Ge4 Ir1 Pd3 Y2 (space group P-4m2)
functional: DFT (r2SCAN)
nearest neighbours (Pd–Ge): 2.42 Å
nearest neighbours (Ir–Ge): 2.50 Å
nearest neighbours (Y–Ge): 3.14 Å

Ba2Ca2BiSbSe (space group I4mm)
functional: r²SCAN+rVV10
nearest neighbours (Ca–Se): 2.68 Å
nearest neighbours (Ba–Se): 3.20 Å
nearest neighbours (Ca–Sb): 3.49 Å
nearest neighbours (Ca–Bi): 3.56 Å

Ag1 Cu1 Pd2 (space group R3m)
functional: DFT (r2SCAN)
nearest neighbours (Pd–Cu): 2.60 Å
nearest neighbours (Ag–Ag): 2.77 Å

Au6 Mn1 Zn8 (space group R-3)
functional: DFT (r2SCAN)
nearest neighbours (Au–Zn): 2.55 Å
nearest neighbours (Mn–Au): 2.70 Å

C<sub>28</sub>H<sub>20</sub>Cl<sub>2</sub>F<sub>10</sub>P<sub>2</sub>Pt (space group P-1)
functional: r²SCAN+rVV10
nearest neighbours (C–H): 1.08 Å
nearest neighbours (C–F): 1.33 Å
nearest neighbours (C–C): 1.39 Å
nearest neighbours (C–P): 1.80 Å
nearest neighbours (Pt–P): 2.30 Å
nearest neighbours (Pt–Cl): 2.32 Å

As4 Co1 Ni3 Y2 (space group P-4m2)
functional: DFT (r2SCAN)
nearest neighbours (Ni–As): 2.32 Å
nearest neighbours (Co–As): 2.41 Å
nearest neighbours (Y–As): 3.09 Å

Ga3 Rh2 Sc2 (space group C2/m)
functional: DFT (r2SCAN)
nearest neighbours (Rh–Ga): 2.54 Å
nearest neighbours (Sc–Rh): 2.74 Å

Ca4 Pd1 Sr1 (space group Immm)
functional: DFT (r2SCAN)
nearest neighbours (Pd–Pd): 2.80 Å
nearest neighbours (Ca–Pd): 2.87 Å
nearest neighbours (Sr–Ca): 3.94 Å